crystal, space group, method, result
ZrRhCuGa, F-43m, r²SCAN, unscreened Drude plasma energy 4.17 eV; energy of the lowest plasmon mode 15.41 eV; solar absorptivity of the opaque material 48 %; luminous transmittance of a 10 nm thick film 30 %; interband ε_2 averaged over 800–2500 nm 21
VW2Mo3, Cmmm, r²SCAN, unscreened Drude plasma energy 7.04 eV; minimum Drude plasma frequency over polarization directions 6.87 eV; energy of the lowest plasmon mode 10.91 eV; plasmonic figure of merit −ε′/ε″ at 633 nm 0.04; solar absorptivity of the opaque material 36 %; luminous transmittance of a 10 nm thick film 17 %
ZrVP, P4/nmm, r²SCAN, unscreened Drude plasma energy 3.75 eV; minimum Drude plasma frequency over polarization directions 3.00 eV; energy of the lowest plasmon mode 19.73 eV; solar absorptivity of the opaque material 42 %; luminous transmittance of a 10 nm thick film 20 %; hyperbolic bandwidth 0.00 eV
LaIrGeSi, Cmcm, r²SCAN, unscreened Drude plasma energy 4.60 eV; minimum Drude plasma frequency over polarization directions 2.73 eV; energy of the lowest plasmon mode 15.55 eV; solar absorptivity of the opaque material 45 %; luminous transmittance of a 10 nm thick film 32 %; hyperbolic bandwidth 0.00 eV
CuAg2Au6, C2/m, r²SCAN, unscreened Drude plasma energy 7.75 eV; minimum Drude plasma frequency over polarization directions 7.02 eV; plasmonic figure of merit −ε′/ε″ at 633 nm 3.1; solar absorptivity of the opaque material 20 %; luminous transmittance of a 10 nm thick film 53 %; hyperbolic bandwidth 0.00 eV
Y8C3OS4, R-3m, r²SCAN, unscreened Drude plasma energy 3.79 eV; minimum Drude plasma frequency over polarization directions 3.66 eV; energy of the lowest plasmon mode 1.32 eV; spectral width of the transmission window above the plasmon 0.26 eV; solar absorptivity of the opaque material 63 %; luminous transmittance of a 10 nm thick film 55 %
Sr3Cu4Ga4, I-43m, r²SCAN, unscreened Drude plasma energy 3.83 eV; energy of the lowest plasmon mode 11.71 eV; plasmonic figure of merit −ε′/ε″ at 633 nm 0.13; solar absorptivity of the opaque material 40 %; luminous transmittance of a 10 nm thick film 24 %; interband ε_2 averaged over 800–2500 nm 29
MgPd4In, Cmmm, r²SCAN, unscreened Drude plasma energy 6.44 eV; minimum Drude plasma frequency over polarization directions 6.14 eV; plasmonic figure of merit −ε′/ε″ at 633 nm 0.65; solar absorptivity of the opaque material 33 %; luminous transmittance of a 10 nm thick film 38 %; hyperbolic bandwidth 0.00 eV
Sr3Ag2Sn, Cmmm, r²SCAN, unscreened Drude plasma energy 3.75 eV; minimum Drude plasma frequency over polarization directions 2.79 eV; energy of the lowest plasmon mode 7.01 eV; plasmonic figure of merit −ε′/ε″ at 633 nm 0.51; solar absorptivity of the opaque material 41 %; luminous transmittance of a 10 nm thick film 44 %
Nb2PdPt9, P4/mmm, r²SCAN, unscreened Drude plasma energy 3.54 eV; minimum Drude plasma frequency over polarization directions 2.45 eV; plasmonic figure of merit −ε′/ε″ at 633 nm 0.08; solar absorptivity of the opaque material 35 %; luminous transmittance of a 10 nm thick film 12 %; hyperbolic bandwidth 0.00 eV
TaRh4In3, P4/mmm, r²SCAN, unscreened Drude plasma energy 4.59 eV; minimum Drude plasma frequency over polarization directions 4.16 eV; energy of the lowest plasmon mode 12.41 eV; solar absorptivity of the opaque material 43 %; luminous transmittance of a 10 nm thick film 25 %; hyperbolic bandwidth 0.00 eV
TiV3Fe4, P4/mmm, r²SCAN, unscreened Drude plasma energy 4.59 eV; minimum Drude plasma frequency over polarization directions 4.12 eV; energy of the lowest plasmon mode 15.91 eV; solar absorptivity of the opaque material 42 %; luminous transmittance of a 10 nm thick film 25 %; hyperbolic bandwidth 0.00 eV
Sc8Ge3PS4, R-3m, r²SCAN, unscreened Drude plasma energy 3.10 eV; minimum Drude plasma frequency over polarization directions 3.05 eV; energy of the lowest plasmon mode 17.93 eV; solar absorptivity of the opaque material 58 %; luminous transmittance of a 10 nm thick film 34 %; hyperbolic bandwidth 0.00 eV
Ca7Rh2Au2, Imm2, r²SCAN, unscreened Drude plasma energy 2.18 eV; minimum Drude plasma frequency over polarization directions 2.06 eV; energy of the lowest plasmon mode 8.94 eV; plasmonic figure of merit −ε′/ε″ at 633 nm 0.39; solar absorptivity of the opaque material 41 %; luminous transmittance of a 10 nm thick film 35 %
DyNiZn, P-62m, r²SCAN, unscreened Drude plasma energy 3.89 eV; minimum Drude plasma frequency over polarization directions 3.31 eV; energy of the lowest plasmon mode 14.45 eV; plasmonic figure of merit −ε′/ε″ at 633 nm 0.23; solar absorptivity of the opaque material 36 %; luminous transmittance of a 10 nm thick film 25 %
Au4Zn3, I4/mmm, r²SCAN, unscreened Drude plasma energy 7.65 eV; minimum Drude plasma frequency over polarization directions 7.03 eV; plasmonic figure of merit −ε′/ε″ at 633 nm 2.3; solar absorptivity of the opaque material 18 %; luminous transmittance of a 10 nm thick film 33 %; hyperbolic bandwidth 0.00 eV
TaRhPt4, C2/m, r²SCAN, unscreened Drude plasma energy 4.61 eV; minimum Drude plasma frequency over polarization directions 4.44 eV; plasmonic figure of merit −ε′/ε″ at 633 nm 0.12; solar absorptivity of the opaque material 34 %; luminous transmittance of a 10 nm thick film 16 %; hyperbolic bandwidth 0.00 eV
PrNi9Si2, I4_1/amd, r²SCAN, unscreened Drude plasma energy 2.85 eV; minimum Drude plasma frequency over polarization directions 2.26 eV; energy of the lowest plasmon mode 15.71 eV; plasmonic figure of merit −ε′/ε″ at 633 nm 0.47; solar absorptivity of the opaque material 33 %; luminous transmittance of a 10 nm thick film 21 %
ZrAu4Ga2, R-3m, r²SCAN, unscreened Drude plasma energy 5.18 eV; minimum Drude plasma frequency over polarization directions 4.55 eV; energy of the lowest plasmon mode 12.26 eV; plasmonic figure of merit −ε′/ε″ at 633 nm 0.39; solar absorptivity of the opaque material 34 %; luminous transmittance of a 10 nm thick film 29 %
Nb2Pd4Pt, C2/m, r²SCAN, unscreened Drude plasma energy 3.39 eV; minimum Drude plasma frequency over polarization directions 2.77 eV; energy of the lowest plasmon mode 22.27 eV; solar absorptivity of the opaque material 42 %; luminous transmittance of a 10 nm thick film 15 %; hyperbolic bandwidth 0.00 eV
Y2ScCBi, P4/mmm, r²SCAN, unscreened Drude plasma energy 3.55 eV; energy of the lowest plasmon mode 14.89 eV; solar absorptivity of the opaque material 52 %; luminous transmittance of a 10 nm thick film 48 %; hyperbolic bandwidth 0.00 eV; interband ε_2 averaged over 800–2500 nm 18
MgHfPtCu, F-43m, r²SCAN, unscreened Drude plasma energy 5.23 eV; energy of the lowest plasmon mode 13.67 eV; plasmonic figure of merit −ε′/ε″ at 633 nm 0.51; solar absorptivity of the opaque material 40 %; luminous transmittance of a 10 nm thick film 47 %; interband ε_2 averaged over 800–2500 nm 33
terbium dodecaboride (TbB12), Fm-3m, r²SCAN, unscreened Drude plasma energy 5.40 eV; energy of the lowest plasmon mode 1.55 eV; spectral width of the transmission window above the plasmon 0.00 eV; solar absorptivity of the opaque material 52 %; luminous transmittance of a 10 nm thick film 46 %; interband ε_2 averaged over 800–2500 nm 4.5
Rh3Au2Bi8, Cmmm, r2SCAN+rVV10, unscreened Drude plasma energy 4.10 eV; minimum Drude plasma frequency over polarization directions 3.77 eV; energy of the lowest plasmon mode 14.25 eV; plasmonic figure of merit −ε′/ε″ at 633 nm 0.19; solar absorptivity of the opaque material 37 %; luminous transmittance of a 10 nm thick film 20 %
Sr2IrCu3Sn4, P-4m2, r²SCAN, unscreened Drude plasma energy 4.85 eV; minimum Drude plasma frequency over polarization directions 2.13 eV; energy of the lowest plasmon mode 12.50 eV; plasmonic figure of merit −ε′/ε″ at 633 nm 0.78; solar absorptivity of the opaque material 37 %; luminous transmittance of a 10 nm thick film 42 %
europium monosilicide (EuSi), Cmcm, r²SCAN, unscreened Drude plasma energy 2.39 eV; minimum Drude plasma frequency over polarization directions 1.66 eV; energy of the lowest plasmon mode 13.08 eV; solar absorptivity of the opaque material 61 %; luminous transmittance of a 10 nm thick film 36 %; hyperbolic bandwidth 0.00 eV
Nb2NiSn, P4/mmm, r²SCAN, unscreened Drude plasma energy 4.78 eV; minimum Drude plasma frequency over polarization directions 3.43 eV; energy of the lowest plasmon mode 19.04 eV; plasmonic figure of merit −ε′/ε″ at 633 nm 0.12; solar absorptivity of the opaque material 39 %; luminous transmittance of a 10 nm thick film 27 %
Y3Cu2In9, Immm, r²SCAN, unscreened Drude plasma energy 3.77 eV; minimum Drude plasma frequency over polarization directions 2.92 eV; energy of the lowest plasmon mode 12.07 eV; plasmonic figure of merit −ε′/ε″ at 633 nm 0.20; solar absorptivity of the opaque material 36 %; luminous transmittance of a 10 nm thick film 17 %
Sr2Au4Ga3Ge, P-4m2, r²SCAN, unscreened Drude plasma energy 4.83 eV; minimum Drude plasma frequency over polarization directions 2.61 eV; energy of the lowest plasmon mode 11.93 eV; plasmonic figure of merit −ε′/ε″ at 633 nm 0.72; solar absorptivity of the opaque material 31 %; luminous transmittance of a 10 nm thick film 28 %
VNi2Rh, Pmmn, r²SCAN, unscreened Drude plasma energy 2.61 eV; minimum Drude plasma frequency over polarization directions 2.34 eV; energy of the lowest plasmon mode 10.86 eV; solar absorptivity of the opaque material 32 %; luminous transmittance of a 10 nm thick film 7 %; hyperbolic bandwidth 0.00 eV
Y3Tl5, Cmcm, r²SCAN, unscreened Drude plasma energy 3.26 eV; minimum Drude plasma frequency over polarization directions 3.13 eV; energy of the lowest plasmon mode 11.28 eV; plasmonic figure of merit −ε′/ε″ at 633 nm 0.25; solar absorptivity of the opaque material 37 %; luminous transmittance of a 10 nm thick film 22 %
Sr2Ir5Ge4, Fmmm, r²SCAN, unscreened Drude plasma energy 3.95 eV; minimum Drude plasma frequency over polarization directions 1.82 eV; energy of the lowest plasmon mode 16.79 eV; plasmonic figure of merit −ε′/ε″ at 633 nm 0.18; solar absorptivity of the opaque material 45 %; luminous transmittance of a 10 nm thick film 34 %